Computed values

* Hg<sub>4</sub>Cu<sub>2</sub>K [P4/mmm, tetragonal]: r2SCAN+rVV10 conventional cell volume (7 atoms) 166.3 Å³, volume per atom 23.76 Å³
* GaNaSiO<sub>4</sub> [I-4, tetragonal]: PBEsol conventional cell volume 190.4 Å³, number of atoms in the cell 14
* EuRbSe<sub>2</sub> [R-3m, rhombohedral]: PBEsol conventional cell volume (hexagonal axes, Z = 3) 374.4 Å³
* YScMg6 [P4/mmm]: r2SCAN conventional cell volume (8 atoms) 187.8 Å³, volume per atom 23.47 Å³
* Hf<sub>4</sub>ZnC<sub>2</sub>Bi [P-6m2, hexagonal]: r2SCAN conventional cell volume (Z = 1) 137.5 Å³
* TaAu2 [I4/mmm]: r2SCAN conventional cell volume (18 atoms) 316.6 Å³
* CrTi<sub>2</sub>N<sub>3</sub> [Immm, orthorhombic]: PET-OMat-S (machine-learned potential) conventional cell volume 111.8 Å³, number of atoms in the cell 12, volume per atom 9.320 Å³
* Sn<sub>4</sub>CdSe<sub>5</sub> [I4/mmm, tetragonal]: PBEsol conventional cell volume (20 atoms) 512.0 Å³, volume per atom 25.60 Å³
* Mg3Ag6In2 [C2/m]: r2SCAN conventional cell volume (22 atoms) 421.3 Å³, volume per atom 19.15 Å³
* TcF<sub>6</sub> [R-3, rhombohedral]: rVV10 conventional cell volume (hexagonal axes) 284.8 Å³, number of atoms in the cell 21
* Ti<sub>2</sub>N [P6<sub>3</sub>/mmc, hexagonal]: SevenNet-0 (machine-learned potential) conventional cell volume 71.21 Å³, number of formula units Z 2
* CuMnAs [P4/nmm, tetragonal]: r2SCAN conventional cell volume 98.88 Å³, number of atoms in the cell 6
* stannite-type SnCdCu<sub>2</sub>Se<sub>4</sub>: PET-OMat-S+D3(BJ) (machine-learned potential) conventional cell volume 388.2 Å³, number of formula units Z 2
* IrMn<sub>3</sub> [Fm-3m, cubic]: r2SCAN conventional cell volume 235.9 Å³, number of atoms in the cell 16
* TiO<sub>2</sub> [Pmmn, orthorhombic]: r2SCAN conventional cell volume 68.63 Å³, number of formula units Z 2
* Li<sub>4</sub>AgNa<sub>3</sub>S<sub>4</sub> [P-43m, cubic]: PBE+D3(BJ) conventional cell volume 218.8 Å³, number of formula units Z 1, volume per atom 18.23 Å³
* MoV<sub>3</sub>C<sub>4</sub> [I4/mmm, tetragonal]: r2SCAN conventional cell volume 148.8 Å³, number of atoms in the cell 16
* AuAsTe [C2/m, monoclinic]: PET-OMAD-S (machine-learned potential) conventional cell volume (12 atoms) 294.8 Å³
* Mo<sub>3</sub>Ti<sub>5</sub> [Pmm2, orthorhombic]: SG4 conventional cell volume (Z = 1) 127.3 Å³
* LiNa<sub>5</sub>Si<sub>2</sub>O<sub>7</sub> [P-1, triclinic]: r2SCAN conventional cell volume (Z = 2) 356.4 Å³, volume per atom 11.88 Å³
* CGeSi<sub>3</sub> [R3m, rhombohedral]: r2SCAN+rVV10 conventional cell volume (hexagonal axes) 491.3 Å³, number of atoms in the cell 30, volume per atom 16.38 Å³
* Hg3Te2Br2 [I213]: r2SCAN+D3 conventional cell volume (Z = 4) 887.6 Å³
* In<sub>3</sub>VZr<sub>2</sub> [R-3m, rhombohedral]: PET-OMat-S (machine-learned potential) conventional cell volume (hexagonal axes) 382.5 Å³, number of atoms in the cell 18
* TiSnAg<sub>2</sub>Te<sub>4</sub> [Fmm2, orthorhombic]: PET-MAD-S 1.6 (machine-learned potential) conventional cell volume (Z = 4) 1078 Å³, volume per atom 33.68 Å³
* Al2NbO5 [P-1]: r2SCAN+rVV10 conventional cell volume 688.6 Å³, number of atoms in the cell 64
* ZnHgCdSe<sub>3</sub> [Pmm2, orthorhombic]: Stillinger-Weber (force field) conventional cell volume 313.0 Å³, number of atoms in the cell 12, volume per atom 26.08 Å³
* Ir<sub>3</sub>ZrHf<sub>2</sub>Li<sub>3</sub>Si<sub>3</sub> [P3m1, trigonal]: r2SCAN conventional cell volume (12 atoms) 175.3 Å³, volume per atom 14.61 Å³
* Ba<sub>16</sub>O<sub>15</sub>F [Im-3m, cubic]: r2SCAN0 conventional cell volume 1344 Å³, number of formula units Z 2
* AgLaSrS<sub>2</sub>Se [Cmcm, orthorhombic]: PBEsol conventional cell volume 607.2 Å³, number of formula units Z 4
* Fe(OH)<sub>3</sub>·H<sub>2</sub>O [Pc, monoclinic]: r2SCAN+U+rVV10 conventional cell volume 138.0 Å³, number of atoms in the cell 20, volume per atom 6.900 Å³
* BaSrBiS4 [P21]: r2SCAN+rVV10 conventional cell volume 778.1 Å³, number of atoms in the cell 28, volume per atom 27.79 Å³
* Cs<sub>2</sub>GeCl<sub>6</sub> [Fm-3m, cubic]: PET-OMat-S (machine-learned potential) conventional cell volume 1189 Å³, number of formula units Z 4, volume per atom 33.02 Å³